Formula  Symmetry  Case  Theory  Remark  Result
Fe2AlB2  Cmmm  -  HSE  doubtful: it includes the strain energy of another functional's geometry  formation energy -0.14 eV per atom
HgSnPo  P4/nmm  119Sn Mössbauer parameters  r²SCAN+rVV10  -  isomer shift against CaSnO3 or SnO2 (Sn) 3.28 mm/s; quadrupole splitting (Sn) 0.60 mm/s; field gradient Vzz (Sn) -7.30 ×10²¹ V/m²; field gradient's asymmetry (Sn) 0.00
Sr7Mg16PdP16  Cm  -  r²SCANh  the magnetic order is undecided  net magnetic moment 0.00 μB per atom
Ba2Ir3AuSn4  P-4m2  -  r²SCAN  -  plasma frequency 3.55 eV; rms Fermi velocity 4.17 ×10⁵ m/s; resistivity times mean free path 17.7 ×10⁻¹⁶ Ω m²; lowest plasma frequency 1.80 eV; highest plasma frequency 4.15 eV; resistivity times mean free path along best axis 13.1 ×10⁻¹⁶ Ω m²
manganese(III) metaphosphate (MnP3O9)  P2_12_12_1  -  r²SCAN+U  -  formation energy -2.34 eV per atom
BiSc6Se3  P2_1/m  -  r²SCAN  -  formation energy -1.20 eV per atom
ordered TiI2.5Br0.5  Amm2  -  r²SCAN+U+rVV10  -  volume 36.0 Å³ per atom
BaZn(CO3)2  R-3  -  r²SCAN  -  electrons per atom (filled shells, Ba 5p) 6.0; band centre from the valence band top (filled shells, Ba 5p) -10.48 eV; electrons per atom (filled shells, Zn 3d) 10; band centre from the valence band top (filled shells, Zn 3d) -3.91 eV; electrons per atom (filled shells, C 2p) 1.4; band centre from the valence band top (filled shells, C 2p) -5.96 eV
CaIrBi2  P4/nmm  -  r²SCAN+rVV10  -  calculated band gap with spin-orbit coupling 0.00 eV
V4WMo5  P4/mmm  -  r²SCAN  -  shear modulus 80.9 GPa; Young's modulus 219 GPa; Poisson ratio 0.35; density 9.86 g/cm³; hydrostatic bulk modulus 249 GPa; universal anisotropy index 1.0
P4/nmm Bi2OS2(001) on P21/m HfSe3(001)  -  -  r²SCAN+rVV10  -  work of separation 0.32 J/m²; shortest distance across 3.64 Å; interface dipole 0.10 eV
ScCo12B6  R-3m  -  r²SCAN  -  field gradient Vzz (Sc) -2.24 ×10²¹ V/m²; field gradient's asymmetry (Sc) 0.00; quadrupole coupling size (Sc) 11.9 MHz; highest NQR line (Sc) 2.55 MHz; field gradient Vzz (B) 0.80 ×10²¹ V/m²; field gradient's asymmetry (B) 0.67
BiMg2InO6  R3  -  r²SCAN  -  Frohlich binding (hole) 246 meV; Frohlich binding (electron) 77 meV
SrMgPt2Si2  P-3m1  -  r²SCAN  -  shear modulus 44.8 GPa; Young's modulus 117 GPa; Poisson ratio 0.30; density 8.04 g/cm³; hydrostatic bulk modulus 95.9 GPa; universal anisotropy index 0.51
H-phase Ti2AlN  -  ε_[1-100] = -2%, uniaxial  r²SCAN  -  lowest optical phonon at the zone centre (negative if imaginary) 108.1 cm⁻¹
ordered CdTe0.75Se0.25  Pmm2  -  HSE06 with spin-orbit coupling where it matters, at 300 K  -  density-of-states mass of the electrons in HSE06 0.10 mₑ